HSE06+D3 run on Ca(H2PO4)2·H2O (P-1) finished: volume of the conventional unit cell (Z = 2) = 367.9 Å³
r2SCAN+U run on Rb2AgMnF6 (I4/mmm) finished: unit cell volume (Z = 2) = 323.8 Å³
CHGNet 0.3.0+D3(BJ) (machine-learned potential) run on SrMgSi (Pnma) finished: volume of the unit cell (12 atoms) = 289.5 Å³, volume per atom = 24.12 Å³
DFT-r2SCAN run on Pd5B (P2_1/c) finished: unit cell volume (Z = 4) = 332.6 Å³
DFT-r2SCAN run on LaIrGe3 (I4mm) finished: volume of the conventional unit cell = 199.9 Å³, number of atoms in the cell = 10
DFT-r2SCAN run on YRu2Hg3 (P6/mmm) finished: conventional cell volume (6 atoms) = 123.9 Å³
PW91 run on Co3Fe (Pm-3m) finished: volume of the unit cell = 44.57 Å³, number of atoms in the cell = 4
DFT-r2SCAN run on LiMn2Sb2 (P-3m1) finished: unit-cell volume (Z = 1) = 119.4 Å³, volume per atom = 23.87 Å³
DFT (LDA) run on CaSiN2 (P4/nmm) finished: conventional cell volume (8 atoms) = 88.88 Å³, volume per atom = 11.11 Å³
rVV10 run on Sc2Cl2I3Br (P1) finished: unit cell volume = 271.7 Å³, number of formula units Z = 1, volume per atom = 33.97 Å³
DFT (LDA) run on PbZnSSe (P3m1) (remark: doubtful: the cell's symmetry or starting geometry may have kept it from a lower structure) finished: unit cell volume (Z = 1) = 86.03 Å³, volume per atom = 21.51 Å³
DFT-PBE run on rhombohedral NiSe finished: unit cell volume (hexagonal axes) = 290.3 Å³, number of formula units Z = 9
DFT (LDA) run on La2RuTiO6 (Fm-3m) finished: volume of the unit cell = 466.8 Å³, number of formula units Z = 4
DFT-PBE run on ilmenite-type MgSnO3 (R-3) finished: volume of the unit cell (hexagonal axes) = 351.4 Å³, number of formula units Z = 6
SevenNet-l3i5 (machine-learned potential) run on Sc3AlN4 (Pm) finished: unit-cell volume = 102.1 Å³, number of formula units Z = 1, volume per atom = 12.76 Å³
MACE-MPA-0 (machine-learned potential) run on Na2InFeO4 (P2/m) finished: volume of the unit cell = 96.82 Å³, number of formula units Z = 1
PET-OMAD-S (machine-learned potential) run on In5Ga2Sb7 (I-4m2) finished: cell volume = 918.3 Å³, number of formula units Z = 2
GFN1-xTB (tight binding) run on In8P7As (R3) finished: volume of the conventional unit cell (hexagonal axes) = 1142 Å³, number of formula units Z = 3, volume per atom = 23.80 Å³
DFT (LDA) run on diamond-cubic Ge (Fd-3m) finished: cell volume V = 177.3 Å³, number of atoms in the cell = 8
r2SCAN+D3(BJ) run on 3R-TaSe2 (R3m) finished: unit-cell volume (hexagonal axes) = 198.7 Å³, number of formula units Z = 3
PET-OMAD-S (machine-learned potential) run on NaCl-type LaAs finished: unit cell volume (Z = 4) = 231.3 Å³
DFT-PBEsol run on HfTi3O8 (P422) finished: unit cell volume = 118.2 Å³, number of atoms in the cell = 12, volume per atom = 9.854 Å³
DFT-PBEsol run on Ga3Al3As2Sb4 (Cm) finished: unit cell volume (Z = 2) = 641.2 Å³
PBE+U run on Rb2LiCo3F12 (C2/m) finished: unit cell volume (Z = 2) = 543.6 Å³, volume per atom = 15.10 Å³